Calculated properties

r2SCAN gives Rh2NiSb (Pmmn) a magnitude of the spin contribution to the rhodium magnetic moment in the presence of SOC of 0.16 μ_B, a magnitude of the spin contribution to the nickel magnetic moment in the presence of SOC of 0.65 μ_B and a spin contribution to the total magnetic moment with SOC of 0.90 μB per formula unit.

r2SCAN gives CaMgIr4 (F-43m) a magnitude of the spin contribution to the iridium magnetic moment in the presence of SOC of 0.13 μ_B and a spin contribution to the total magnetic moment with SOC of 0.50 μB per formula unit.

r2SCAN+rVV10 predicts that PuS2Br2 (C2/m) has a magnitude of the spin contribution to the plutonium magnetic moment in the presence of SOC of 3.94 μ_B.

r2SCAN+U predicts that YNi4Au3O12 (Im-3) has a magnitude of the spin contribution to the nickel magnetic moment in the presence of SOC of 1.23 μ_B and a spin contribution to the total magnetic moment with SOC of 4.04 μB per formula unit.

r2SCAN+U predicts that Ni3TiSn2(PO4)6 (R3) has a magnitude of the spin contribution to the nickel magnetic moment in the presence of SOC of 1.71 μ_B and a spin contribution to the total magnetic moment with SOC of 2.00 μB per formula unit.

r2SCAN gives RaRhF6 (R-3m) a magnitude of the spin contribution to the rhodium magnetic moment in the presence of SOC of 0.57 μ_B and a spin contribution to the total magnetic moment with SOC of 0.99 μB per formula unit.

r2SCAN+U predicts that LaBi4Fe5O15 (P1) has a magnitude of the spin contribution to the iron magnetic moment in the presence of SOC of 3.89 μ_B.

r2SCAN+U gives Sr2NiTeO6 (P21/c) a magnitude of the spin contribution to the nickel magnetic moment in the presence of SOC of 1.71 μ_B.

r2SCAN gives Am4Se7S (P1) a magnitude of the spin contribution to the americium magnetic moment in the presence of SOC of 5.88 μ_B, a magnitude of the spin contribution to the selenium magnetic moment in the presence of SOC of 0.12 μ_B, a magnitude of the spin contribution to the sulfur magnetic moment in the presence of SOC of 0.14 μ_B and a spin contribution to the total magnetic moment with SOC of 23.81 μB per formula unit.

r2SCAN+U gives RbUV2O8 (P-3m1) a magnitude of the spin contribution to the uranium magnetic moment in the presence of SOC of 0.83 μ_B and a spin contribution to the total magnetic moment with SOC of 0.93 μB per formula unit.

r2SCAN gives YU2N2S3 (I4/mmm) a magnitude of the spin contribution to the uranium magnetic moment in the presence of SOC of 1.17 μ_B and a spin contribution to the total magnetic moment with SOC of 2.62 μB per formula unit.

r2SCAN+U gives Fr3Ce(PO4)2 (P-3m1) a magnitude of the spin contribution to the cerium magnetic moment in the presence of SOC of 0.94 μ_B and a spin contribution to the total magnetic moment with SOC of 0.99 μB per formula unit.

r2SCAN+rVV10 gives Cu2FeInTe4 (I-4) a magnitude of the spin contribution to the iron magnetic moment in the presence of SOC of 3.47 μ_B.

r2SCAN gives ScMnSn (P-62m) a magnitude of the spin contribution to the manganese magnetic moment in the presence of SOC of 3.80 μ_B.

r2SCAN gives Ti3Fe8Pt (P3m1) a magnitude of the spin contribution to the platinum magnetic moment in the presence of SOC of 0.35 μ_B and a spin contribution to the total magnetic moment with SOC of 16.16 μB per formula unit.

r2SCAN gives Ba3SrOs2O9 (P-3m1) a magnitude of the spin contribution to the osmium magnetic moment in the presence of SOC of 1.11 μ_B.